{"formula": "AuNTi2", "sg": "P63/mmc, no. 194", "xc": "the RPA on formation and cohesion (on r²SCAN's orbitals)", "E_coh (RPA) [eV/atom]": 5.40}
{"formula": "SeO3", "sg": "Ama2", "xc": "the RPA on formation and cohesion (on r²SCAN's orbitals)", "E_coh (RPA) [eV/atom]": 2.84}
{"formula": "Ti6PdHg", "sg": "Pm-3", "xc": "the RPA on formation and cohesion (on r²SCAN's orbitals)", "E_coh (RPA) [eV/atom]": 4.15}